First-principles data

crystal, space group, case, theory, remark, result
anti-ThCr2Si2-type BiEr2O2, -, -, DFT-LDA, -, density of states N(E) averaged over approximately EF ± 0.2 eV 5.651 states/eV per atom; near-EF spin polarization -97.19 %; max. atomic spin moment ms 2.672 μB
YPt2Si, Pnma, "(100) surface, 7.3 Å film", r2SCAN+SOC, -, density of states N(E) averaged over approximately EF ± 0.2 eV 0.671 states/eV per atom
CoFe3Ta2, -, "slab model of the (10-10) surface, about 12 Å thick (on the ordered crystal's own axes), with Ru for the outermost Fe", vdW-DF2, -, density of states N(E) averaged over approximately EF ± 0.2 eV 1.299 states/eV per atom; near-EF spin polarization -4.64 %; max. atomic spin moment ms 1.310 μB
GaV2C MAX phase, -, +1% uniaxial strain along [1-100], r2SCAN+rVV10, -, density of states N(E) averaged over approximately EF ± 0.2 eV 0.561 states/eV per atom; strain energy 1.077 meV per atom; stress along the uniaxial loading direction (positive for tension) 2.957 GPa
Pd6FeMn2, "Fmmm, orthorhombic", +4.5% shear strain between [100] and [010], GGA-PBEsol, not the ground state, density of states N(E) averaged over approximately EF ± 0.2 eV 0.862 states/eV per atom; near-EF spin polarization -30.22 %; max. atomic spin moment ms 3.661 μB; strain energy 8.530 meV per atom; shearing stress (τ) 4.260 GPa
Rh8V, "I4/mmm, tetragonal", -, HSEsol, -, density of states N(E) averaged over approximately EF ± 0.2 eV 0.729 states/eV per atom
Ti3P, "Pm-3n, cubic", -, optB88-vdW, -, density of states N(E) averaged over approximately EF ± 0.2 eV 1.480 states/eV per atom
MoReP2, "P6_3/mmc, hexagonal", -, GGA-PBEsol, -, density of states N(E) averaged over approximately EF ± 0.2 eV 0.380 states/eV per atom; G_VRH 133.7 GPa; VRH Young's modulus 341.2 GPa; elastic stiffness constant C11 350.2 GPa; elastic stiffness constant C12 167.2 GPa; elastic stiffness constant C13 196.6 GPa
Co7Pd2, P-31m, -, r²SCAN, -, density of states N(E) averaged over approximately EF ± 0.2 eV 0.775 states/eV per atom; near-EF spin polarization -67.01 %; max. atomic spin moment ms 2.090 μB
Zn2Mg2CaSrGe4, "C222, orthorhombic", +1% uniaxial strain along [001], r²SCAN, doubtful, density of states N(E) averaged over approximately EF ± 0.2 eV 0.243 states/eV per atom
CoRbSe2, "I-4m2, tetragonal", -, DFT-LDA, -, density of states N(E) averaged over approximately EF ± 0.2 eV 0.905 states/eV per atom
Ru7Ti, "Fmm2, orthorhombic", -, r²SCAN, -, density of states N(E) averaged over approximately EF ± 0.2 eV 0.877 states/eV per atom
NbZrSb, "Pnma, orthorhombic", "(100)-oriented surface, 11.0 Å film", optB88-vdW, -, density of states N(E) averaged over approximately EF ± 0.2 eV 0.749 states/eV per atom
Co3Pt2, P-3m1, -0.75% biaxial strain in the (0001) plane, GGA-PBEsol, doubtful, density of states N(E) averaged over approximately EF ± 0.2 eV 0.930 states/eV per atom; near-EF spin polarization -36.45 %; max. atomic spin moment ms 1.859 μB; strain energy 2.525 meV per atom
WRu3Ge4, "R3, rhombohedral", -, BEEF-vdW, -, density of states N(E) averaged over approximately EF ± 0.2 eV 0.698 states/eV per atom
1T-TaSe2, -, -, rVV10, -, density of states N(E) averaged over approximately EF ± 0.2 eV 0.557 states/eV per atom; Fermi-surface average of vF 4.913 10⁵ m/s
ZnPdYLa, "Amm2, orthorhombic", -, optB88-vdW, -, density of states N(E) averaged over approximately EF ± 0.2 eV 1.037 states/eV per atom; Fermi-surface average of vF 2.664 10⁵ m/s
W4Nb, "I4/m, tetragonal", -, HISS, -, density of states N(E) averaged over approximately EF ± 0.2 eV 0.284 states/eV per atom
AgRh3Ir2, "P3m1, trigonal", -, WC, -, density of states N(E) averaged over approximately EF ± 0.2 eV 1.224 states/eV per atom
Ru3NbN4, Pm-3m, -, DFT-LDA, -, density of states N(E) averaged over approximately EF ± 0.2 eV 1.054 states/eV per atom
TiRu2HfN2, "Pm, monoclinic", on the lattice of HfZr2TiN2, SCAN, -, density of states N(E) averaged over approximately EF ± 0.2 eV 0.232 states/eV per atom
Ge2MnTe4, "R-3m, rhombohedral", +1.5% biaxial strain in the (0001) plane, rev-vdW-DF2, -, density of states N(E) averaged over approximately EF ± 0.2 eV 0.515 states/eV per atom; near-EF spin polarization 22.91 %; max. atomic spin moment ms 3.335 μB; half-trace of the in-plane stress tensor (compression negative) 1.084 GPa
Cr3N, "P6_322, hexagonal", -1.5% biaxial strain in the (0001) plane, r2SCAN+rVV10, -, density of states N(E) averaged over approximately EF ± 0.2 eV 0.860 states/eV per atom; strain energy 7.041 meV per atom; half-trace of the in-plane stress tensor (compression negative) -8.003 GPa
ZnGeSe, "P3m1, trigonal", -, rev-vdW-DF2, -, density of states N(E) averaged over approximately EF ± 0.2 eV 0.336 states/eV per atom; Fermi-surface average of vF 7.601 10⁵ m/s